- CeB12 (space group #225): r²SCAN unit cell volume 428.0 Å³, number of atoms in the cell 52
- W3Pt2Ni (space group P4/mmm): MS-B86bl unit cell volume (Z = 1) 86.31 Å³
- Ti5Cu3 (space group #123): r²SCAN unit cell volume (8 atoms) 119.6 Å³, volume per atom 14.95 Å³
- CaAl2O4 (space group #62): r²SCAN unit cell volume (Z = 4) 321.7 Å³, volume per atom 11.49 Å³